MnWO4 (space group C2/c) by r2SCAN+U → energy above hull 66 meV/atom, density 7.04 g/cm³ [measured: MnWO4 (huebnerite, P2/c): density 7 g/cm³]
RbPuTiBr6 (space group Cc) by r2SCAN+U+rVV10 → energy above hull 49 meV/atom, density 4.34 g/cm³, formation energy with spin-orbit coupling -1.755 eV/atom
Li3IrH4 (space group Cmcm) by DFT-r2SCAN → energy above hull 10 meV/atom, cohesive energy 3.13 eV/atom, density 4.89 g/cm³, formation energy with spin-orbit coupling -0.473 eV/atom
CuMgCl4 (space group P21/c) by r2SCAN+rVV10 → energy above hull 25 meV/atom, cohesive energy 3.36 eV/atom, density 3.00 g/cm³
LiFe(SeO3)2 (space group I-42d) by r2SCAN+U → energy above hull 0.0 meV/atom, density 3.68 g/cm³
CoMoO3(SeO3)·H2O (space group P-1) by r2SCAN+U → energy above hull 0.0 meV/atom, density 4.26 g/cm³
NdTa7O19 (space group P-6c2) by DFT-r2SCAN (remark: 4f levels left out) → energy above hull 0.0 meV/atom, density 8.47 g/cm³, formation energy with spin-orbit coupling -3.177 eV/atom
Ca2AlO3Br (space group P4/nmm) by r2SCAN+rVV10 → energy above hull 0.0 meV/atom, cohesive energy 5.74 eV/atom, density 3.84 g/cm³
RbBeSnCl5 (space group C2/c) by r2SCAN+rVV10 → energy above hull 75 meV/atom, cohesive energy 3.48 eV/atom, density 2.84 g/cm³, formation energy with spin-orbit coupling -1.637 eV/atom
MgCr2F12 (space group P-1) by r2SCAN+U+rVV10 → energy above hull 0.0 meV/atom, density 3.36 g/cm³
TmMgInBr6 (space group P-31c) by r2SCAN+rVV10 (remark: 4f levels left out) → energy above hull 28 meV/atom, density 4.41 g/cm³
NdCrS3 (space group Pnma) by DFT-r2SCAN (remark: 4f levels left out) → energy above hull 0.0 meV/atom, density 5.06 g/cm³, net moment without 4f moments 0.00 μB per formula unit